Calculated properties

1. Co3Pt (space group Imm2, no. 44): r2SCAN meta-GGA logarithmic volume derivative of the magnetic moment 0.53, modulus of hydrostatic compression 228 GPa
2. (001)-oriented CaBi2O5 surface (space group Cmcm, no. 63), terminated by half a layer of CaO over O: r2SCAN meta-GGA mean in-plane tensile surface stress -0.5 N/m
3. Ca2Cu2ThS5 (space group C2/m, no. 12): HSE06 hybrid DFT calculated minimum direct band gap 1.90 eV, calculated SOC-corrected band gap 1.72 eV, calculated direct gap Eg,dir with spin-orbit coupling included 1.90 eV
4. ordered Mg0.75Cd0.125Zn0.125O (space group P4/mmm, no. 123), calculated at 600 K: r2SCAN meta-GGA intragranular κ_lat along the a axis (grain size 100 nm) 4.1 W m⁻¹ K⁻¹, lattice thermal conductivity along the b axis within a single 100 nm grain 4.1 W m⁻¹ K⁻¹, c-axis κph within one 100 nm crystallite 2.2 W m⁻¹ K⁻¹
5. (001)-oriented trirutile Ta2VO6 surface, terminated by half a layer of VO2 over TaO2: r2SCAN+U mean in-plane tensile surface stress -1.4 N/m
6. CaLa2Pd2 (space group P4/mbm): r2SCAN meta-GGA electron occupation of the 5d subshell per lanthanum atom 2.2, band center ε_5d − EF of occupied La states -1.90 eV, electron occupation of the 4f subshell per lanthanum atom 0.1, band center ε_4f − EF of occupied La states -2.03 eV, electron occupation of the 4d subshell per palladium atom 9.3, band center ε_4d − EF of occupied Pd states -3.31 eV
7. GdFe5 (space group P6/mmm, no. 191), neutral V_Fe defect (6-fold site), 36 atoms per supercell: r2SCAN meta-GGA density of states within about 0.4 eV of the Fermi energy 0.744 states/eV per atom, spin polarisation near the Fermi level -54.72 %, total magnetization of the cell 24.34 μB, max. atomic spin moment ms 7.107 μB
8. AgGaAl4S8 (space group P-42m, no. 111): r2SCAN meta-GGA centroid of the Ag-projected phonon DOS 72 cm^-1, centroid of the Ga-projected phonon DOS 183 cm^-1, centroid of the Al-projected phonon DOS 324 cm^-1, centroid of the S-projected phonon DOS 262 cm^-1
9. Fe4B3 (space group C2/c), +1.5% shear strain between [001] and [010]: DFT-LDA density of states within about 0.4 eV of the Fermi energy 0.636 states/eV per atom, spin polarisation near the Fermi level -32.98 %, max. atomic spin moment ms 1.869 μB
10. SnAu2F8 (space group P-1, no. 2): HSE06+D3(BJ) calculated minimum vertical band gap 3.021 eV
11. MnWO3 (space group R-3, no. 148): r2SCAN+U Mn magnetic moment 4.11 μB, W magnetic moment -0.92 μB
12. Hf2Zr2CN2 (space group P2), 2 + 2 superlattice: PET-MAD-S 1.6 (machine-learned potential) bulk elastic modulus 183 GPa
13. Ac6OsO12 (space group R-3, no. 148): r2SCAN meta-GGA effective mass of conduction electrons within the a–b plane 17 m_e, electron effective mass along the c axis 14 m_e
14. RbCuH2 (space group Fddd, no. 70): r2SCAN meta-GGA cell volume per atom 17.5 A^3/atom
15. Fe2Hf3Si4 (space group C2/m, no. 12): HSE06 hybrid DFT (remark: doubtful: it includes the strain energy of another functional's geometry) formation energy from the elements -0.48 eV/atom
16. ZrTiGe (space group P4/nmm): DFT (PBEsol) cell volume per atom 17.6 A^3/atom
17. K2U2ZrS6 (space group C2/m, no. 12): r2SCAN+rVV10 distance between the nearest zirconium and sulfur atoms 2.61 Å, distance between the nearest uranium and sulfur atoms 2.77 Å, distance between the nearest potassium and sulfur atoms 3.15 Å
18. (110)-oriented L12 Zr3Al surface, terminated by ZrAl over 2 Zr and, on the other side, terminated by 2 Zr over ZrAl: r2SCAN meta-GGA mean surface excess energy per unit area 2.00 J/m^2, average of the principal surface stresses (mean of both faces, tension positive) 2.1 N/m
19. Rh3Pt3Sn2 (space group Pmmm, no. 47): r2SCAN meta-GGA average volume of rhodium atoms by Bader partitioning 15.2 Å^3, average volume of platinum atoms by Bader partitioning 17.5 Å^3, average volume of tin atoms by Bader partitioning 13.7 Å^3
20. ScAgZn (space group P63/mmc, no. 194): r2SCAN meta-GGA distance between the nearest silver and zinc atoms 2.60 Å, distance between the nearest scandium and silver atoms 3.02 Å
21. SrAg2SiSeS3 (space group P1, no. 1): r2SCAN meta-GGA highest infrared-active longitudinal optical mode frequency 536 cm^-1
22. Li5InO4 (space group P2/m, no. 10): r2SCAN meta-GGA distance between the nearest lithium and oxygen atoms 1.85 Å, distance between the nearest indium and oxygen atoms 2.15 Å
23. CuIn2PSe2 (space group I-4m2, no. 119), n-type conduction: HSE06 + spin-orbit coupling Seebeck coefficient α for a doping density of 1e+18/cm³ at 900 K -327 μV/K, Seebeck coefficient α for a doping density of 1e+19/cm³ at 900 K -160 μV/K
24. c-Si, F_i-C_i pair: HSE06 hybrid DFT (remark: shallow levels aren't counted) highest stable charge state 0 e, lowest stable charge state -1 e
25. Gd2IrPb (space group P4/mmm, no. 123): r2SCAN meta-GGA hyperbolic window width 0.08 eV, interband ε2 averaged over 800–2500 nm 40
26. Hf4AsN4Br2 (space group R-3m): r2SCAN+D4 bulk elastic modulus 71 GPa
27. SiSe2 (space group P21/c), at 300 K: r2SCAN+rVV10 phonon thermal conductivity along the a axis 0.63 W m⁻¹ K⁻¹, κL,b 1.3 W m⁻¹ K⁻¹, c-axis phonon thermal conductivity kph 1.7 W m⁻¹ K⁻¹
28. La5SbP4 (space group C2/m): r2SCAN+rVV10 cell volume per atom 29.0 A^3/atom
29. BaRuVO6 (space group P312, no. 149): r2SCAN meta-GGA theoretical density 4.94 g/cc
30. AgFeO(SeO3) (space group Pbca, no. 61): r2SCAN+U+rVV10 theoretical density 5.98 g/cc, decomposition energy (negative if stable) 47 meV atom⁻¹
31. Cu3AsS4 (space group P-43m, no. 215): DFT (PBEsol) density of states within about 0.2 eV of the Fermi energy 0.308 states/eV per atom
32. C6H5BF2O2 (space group P21/c, no. 14): r2SCAN+rVV10 shifted to the HSE06 gap optical absorption edge at 1 μm⁻¹ (direct transitions only) 4.58 eV, calculated absorption edge offset above Eg 0.00 eV, optical absorption edge at 10 μm⁻¹ (direct transitions only) 4.62 eV, α at 589 nm (direct transitions only) 0.00 per μm, limiting efficiency of a 0.5-micrometre-thick solar cell based on the direct absorption spectrum 0.0 %